| Compound | Symmetry | Case | Method | Remark | Result |
|---|---|---|---|---|---|
| tetragonal Ag3Br4 | I41/amd | - | r²SCAN+rVV10 | - | CIELAB lightness 35; a* (CIELAB colour) 7; b* value -4; chroma in the CIE L*a*b* colour space 8 |
| face-centered cubic Ag (100)/orthorhombic InPO4 (011) junction | - | - | r²SCAN+rVV10 | this method failed a lab check: work of separation | ideal work of separation (W_sep) 1.08 J m-2 |
| monoclinic CoIr | Cm | - | r²SCAN + SOC | - | spin magnetisation 1.09 T |
| HfTi5Fe4 | P4/mmm | - | DFT (r2SCAN) | - | N(EF) including spin-orbit coupling 0.55 per eV per atom; spin-orbit-corrected cohesive energy E_coh 4.91 eV/atom |
| amorphous Hf87Lu13 oxide | - | - | r²SCAN+rVV10 | a learned potential made the glass | dens. 9.52 g/cm³ |
| monoclinic S2Sb2Te | C2/m | - | r²SCAN+rVV10 | - | magnetic moment 0.00 Bohr magnetons per atom |
| monoclinic Pb7S2Se2Te3 | C2/m | - | optB88-vdW | - | average volume per atom 32.5 Å³/atom |
| B19 MoRh | Pmma | - | hybrid DFT (HSE06) | - | average volume per atom 14.2 Å³/atom |
| alpha-quartz-type AsBO4 | - | B-on-As antisite defect, in the growth environment that most promotes this defect | r²SCAN with HSE06 band edges | further charges may be stable | defect formation energy at mid-gap 2.56 eV |
| cubic GaPd2Sc | Fm-3m | neutral Sc monovacancy, in the scandium-rich limit | DFT (r2SCAN) | - | E_form 1.27 eV |
| rhombohedral CrRbS2 | R3m | - | DFT-PBEsol | - | bulk elastic modulus 60 GPa |
| Ag | - | at T = 300 K | DFT (r2SCAN) | - | cubic anharmonic force as a percentage of the harmonic force at classical thermal displacements 25; percent 4-phonon contribution to τ⁻¹ of heat-carrying phonons 21; 100 × κC/(κP + κC) 1 |